First-principles data

## TeO₃ (Pnna, orthorhombic)
DFT (r2SCAN) results
mean on site force constant (Te): 701 N/m
mean on site force constant (O): 253 N/m

## Ti₂Te₂S (P2₁/m, monoclinic)
DFT (r2SCAN) results
plasma frequency: 1.58 eV
rms Fermi velocity: 2.26 ×10⁵ m/s
resistivity times mean free path: 48.3 ×10⁻¹⁶ Ω m²
lowest plasma frequency: 0.60 eV
highest plasma frequency: 2.31 eV
resistivity times mean free path along best axis: 22.8 ×10⁻¹⁶ Ω m²

## Ti₃NbAu₂C₂ (P3m1, trigonal)
DFT (r2SCAN) results
interband ε2 (0.5 eV): 62
interband ε2 (0.75 eV): 69
interband ε2 (1 eV): 56
interband ε2 (1.25 eV): 32
interband ε2 (1.5 eV): 25
interband ε2 (2 eV): 15

## HfNbCoGe₂ (C2/m, monoclinic), -1% biaxial strain in the (001) plane
DFT (r2SCAN) results
longest distance from Ge to its first shell of neighbours: 2.842 Å
strain normal to the (001) plane: 0.937 %

## SrGaAl (P4/nmm, tetragonal)
DFT (r2SCAN) results
colour CIELAB (L*): 82
colour CIELAB (a*): -5
colour CIELAB (b*): 1
colour CIELAB (C*): 5

## Li₂AcInS₄ (I-42m, tetragonal)
DFT (r2SCAN) results
hole mass (in the ab plane): 0.69 m_e
hole mass (along c): 2.3 m_e

## MnCoGe (P6₃/mmc, hexagonal)
DFT-PBEsol results
magnetic moment: 0.93 μB per atom
experiment: saturation moment per atom = 0.92 μB (Ni2In type, approximate)

## amorphous Si45N30C25 at 2.381 g/cm³
r²SCAN+rVV10 results
remark: a learned potential made the glass
harmonic heat capacity (500 K): 1.01 J/(g K)
harmonic heat capacity (600 K): 1.07 J/(g K)

## CuGeC (P3, trigonal)
DFT (r2SCAN) results
states at Fermi level: 0.13 per eV per atom

## HgPb₃Se₂Te₂ (Cmmm, orthorhombic), -1.2% biaxial strain in the (010) plane
DFT (r2SCAN) results
lattice constant a: 8.630 Å
lattice constant b: 13.08 Å
lattice constant c: 4.301 Å
density: 8.449 g/cm³
mean distance to the nearest neighbour: 3.007 Å
shortest distance from Te to its first shell of neighbours: 2.924 Å

## YCu₃Ti₄O₁₂ (Im-3, cubic)
r²SCAN+U results
site moments (Cu): 0.50 μB
site moments (O): 0.05 μB

## Ta₃Fe₂Si (C2/m, monoclinic)
DFT (r2SCAN) results
formation energy: -0.35 eV per atom